| Compound | Symmetry | Theory | Result |
|---|---|---|---|
| Co2PtCu8 intermetallic | C2/m, no. 12 | r2SCAN meta-GGA | cell volume 262.0 Å³; number of formula units Z 2 |
| ZrNiGe2Si2 | F222 | PET-OMat-S (machine-learned potential) | cell volume 379.9 Å³; number of atoms in the cell 24 |
| copper nickel oxide (CuNi2O4) | Fd-3m, no. 227 | r2SCAN meta-GGA | cell volume 533.7 Å³; number of atoms in the cell 56; volume per atom 9.530 Å³ |
| Nb5Bi intermetallic | Cmmm, no. 65 | WC | cell volume 225.3 Å³; number of formula units Z 2 |
| Pd8BAs2 | C2/m | r2SCAN meta-GGA | cell volume (22 atoms) 317.5 Å³ |
| Sb4Se3 | R-3m, no. 166 | r²SCAN+D3(BJ) | cell volume (hexagonal axes, 21 atoms) 593.8 Å³ |
| potassium ruthenium oxide (KRuO3) | R-3c, no. 167 | r²SCAN+rVV10 | cell volume (hexagonal axes) 859.8 Å³; number of formula units Z 12 |
| NbWMo2 intermetallic | Fm-3m, no. 225 | PET-MAD-S 1.6 (machine-learned potential) | cell volume 260.4 Å³; number of formula units Z 4 |
| Sc3AsS2 | P-3m1 | DFT-LDA | cell volume (Z = 1) 105.1 Å³; volume per atom 17.52 Å³ |
| magnesium cadmium copper oxide (MgCdCu2O4) | Pm, no. 6 | PET-OMat-S (machine-learned potential) | cell volume 102.5 Å³; number of formula units Z 1; volume per atom 12.82 Å³ |
| SiS2 | P42/nmc, no. 137 | LDA+SOC | cell volume 118.8 Å³; number of formula units Z 2 |
| Co6IrPt | P4/mmm | r2SCAN meta-GGA | cell volume (8 atoms) 97.03 Å³ |